* Cr5Rh6Si (Immm): r2SCAN energy above the hull (EAH) 0.0 meV atom⁻¹, cohesive energy 4.88 eV per atom, DOS(EF) 0.65 per eV per atom, bare electronic specific heat coefficient γ 18.5 mJ/(mol K²), ρ 9.34 g/cm³
* FeNi2Pd8 (C2/m): r2SCAN energy above the hull (EAH) 33 meV atom⁻¹, cohesive energy 4.31 eV per atom, DOS(EF) 0.75 per eV per atom, bare electronic specific heat coefficient γ 19.4 mJ/(mol K²), ρ 10.97 g/cm³
* Ta3Nb2V (C2/m): r2SCAN energy above the hull (EAH) 50 meV atom⁻¹, cohesive energy 6.89 eV per atom, DOS(EF) 1.13 per eV per atom, bare electronic specific heat coefficient γ 16.02 mJ/(mol K²), ρ 12.36 g/cm³, formation energy with SOC 0.008 eV per atom
* Fe5SiB2 (I4/mcm): r2SCAN energy above the hull (EAH) 0.0 meV atom⁻¹, cohesive energy 5.31 eV per atom, DOS(EF) 0.52 per eV per atom, bare electronic specific heat coefficient γ 9.76 mJ/(mol K²), ρ 6.91 g/cm³
* Y2CuSi (Amm2): r2SCAN energy above the hull (EAH) 15 meV atom⁻¹, cohesive energy 4.80 eV per atom, DOS(EF) 0.68 per eV per atom, bare electronic specific heat coefficient γ 6.44 mJ/(mol K²), ρ 5.04 g/cm³
* Bi2SbAs (R3m): r2SCAN+rVV10 energy above the hull (EAH) 59 meV atom⁻¹, cohesive energy 2.71 eV per atom, DOS(EF) 0.16 per eV per atom, bare electronic specific heat coefficient γ 1.48 mJ/(mol K²), ρ 7.99 g/cm³, formation energy with SOC 0.067 eV per atom
* Sc5NiGa4 (P4/mmm): r2SCAN energy above the hull (EAH) 59 meV atom⁻¹, cohesive energy 4.22 eV per atom, DOS(EF) 0.43 per eV per atom, bare electronic specific heat coefficient γ 10.1 mJ/(mol K²), ρ 5.18 g/cm³
* La2Ni3Sn5 (Ibam): r2SCAN energy above the hull (EAH) 34 meV atom⁻¹, cohesive energy 4.38 eV per atom, DOS(EF) 0.35 per eV per atom, bare electronic specific heat coefficient γ 8.2 mJ/(mol K²), ρ 8.02 g/cm³, formation energy with SOC -0.567 eV per atom
* Y3Rh4In (P4/mmm): r2SCAN energy above the hull (EAH) 23 meV atom⁻¹, cohesive energy 5.38 eV per atom, DOS(EF) 0.41 per eV per atom, bare electronic specific heat coefficient γ 7.76 mJ/(mol K²), ρ 8.70 g/cm³
* Y4GeN3 (P6_3/mmc): r2SCAN energy above the hull (EAH) 75 meV atom⁻¹, cohesive energy 5.98 eV per atom, DOS(EF) 0.14 per eV per atom, bare electronic specific heat coefficient γ 2.56 mJ/(mol K²), ρ 5.78 g/cm³
* Ti4Nb3Sn (P4/mmm): r2SCAN energy above the hull (EAH) 49 meV atom⁻¹, cohesive energy 5.29 eV per atom, DOS(EF) 0.78 per eV per atom, bare electronic specific heat coefficient γ 14.72 mJ/(mol K²), ρ 6.84 g/cm³, formation energy with SOC -0.130 eV per atom
* Y4SnSeS2 (P2/m): r2SCAN energy above the hull (EAH) 50 meV atom⁻¹, cohesive energy 5.36 eV per atom, DOS(EF) 0.34 per eV per atom, bare electronic specific heat coefficient γ 6.32 mJ/(mol K²), ρ 5.32 g/cm³, formation energy with SOC -1.841 eV per atom
* Sr3MgZn (Cmcm): r2SCAN energy above the hull (EAH) 59 meV atom⁻¹, cohesive energy 1.77 eV per atom, DOS(EF) 0.80 per eV per atom, bare electronic specific heat coefficient γ 9.40 mJ/(mol K²), ρ 3.12 g/cm³
* ScAg2Zn (I-4m2): r2SCAN energy above the hull (EAH) 81 meV atom⁻¹, cohesive energy 3.01 eV per atom, DOS(EF) 0.48 per eV per atom, bare electronic specific heat coefficient γ 4.48 mJ/(mol K²), ρ 7.75 g/cm³
* Ca3Cu7Ge4 (Imm2): r2SCAN energy above the hull (EAH) 62 meV atom⁻¹, cohesive energy 3.81 eV per atom, DOS(EF) 0.27 per eV per atom, bare electronic specific heat coefficient γ 8.8 mJ/(mol K²), ρ 6.12 g/cm³
* K2Ag2F5 (C2/m): r2SCAN energy above the hull (EAH) 31 meV atom⁻¹, cohesive energy 3.34 eV per atom, DOS(EF) 0.13 per eV per atom, bare electronic specific heat coefficient γ 2.79 mJ/(mol K²), ρ 4.06 g/cm³
* Y6MgIn3 (P21/m): r2SCAN energy above the hull (EAH) 71 meV atom⁻¹, cohesive energy 3.76 eV per atom, DOS(EF) 0.73 per eV per atom, bare electronic specific heat coefficient γ 17.1 mJ/(mol K²), ρ 5.36 g/cm³
* Nb6Mo5Si (Immm): r2SCAN energy above the hull (EAH) 87 meV atom⁻¹, cohesive energy 6.13 eV per atom, DOS(EF) 0.56 per eV per atom, bare electronic specific heat coefficient γ 15.7 mJ/(mol K²), ρ 8.92 g/cm³
* LaNiRhSb2 (P4/nmm): r2SCAN energy above the hull (EAH) 0.0 meV atom⁻¹, cohesive energy 4.67 eV per atom, DOS(EF) 0.38 per eV per atom, bare electronic specific heat coefficient γ 4.50 mJ/(mol K²), ρ 8.65 g/cm³, formation energy with SOC -0.839 eV per atom
* Ti4SnC2S (P-6m2): r2SCAN energy above the hull (EAH) 0.0 meV atom⁻¹, cohesive energy 6.14 eV per atom, DOS(EF) 0.45 per eV per atom, bare electronic specific heat coefficient γ 8.48 mJ/(mol K²), ρ 5.56 g/cm³, formation energy with SOC -1.115 eV per atom
* LaAg6Ga2 (P4/mmm): r2SCAN energy above the hull (EAH) 37 meV atom⁻¹, cohesive energy 3.22 eV per atom, DOS(EF) 0.40 per eV per atom, bare electronic specific heat coefficient γ 8.37 mJ/(mol K²), ρ 8.79 g/cm³
* AcPa2O6 (P-3m1): r2SCAN energy above the hull (EAH) 0.0 meV atom⁻¹, cohesive energy 7.61 eV per atom, DOS(EF) 0.32 per eV per atom, bare electronic specific heat coefficient γ 6.75 mJ/(mol K²), ρ 9.95 g/cm³, formation energy with SOC -3.922 eV per atom
* MgCuAl3 (Pnma): r2SCAN energy above the hull (EAH) 41 meV atom⁻¹, cohesive energy 3.39 eV per atom, DOS(EF) 0.26 per eV per atom, bare electronic specific heat coefficient γ 3.05 mJ/(mol K²), ρ 3.34 g/cm³
* LaRhIrGa2 (P4/nmm): r2SCAN energy above the hull (EAH) 0.0 meV atom⁻¹, cohesive energy 5.30 eV per atom, DOS(EF) 0.44 per eV per atom, bare electronic specific heat coefficient γ 5.25 mJ/(mol K²), ρ 10.09 g/cm³, formation energy with SOC -0.857 eV per atom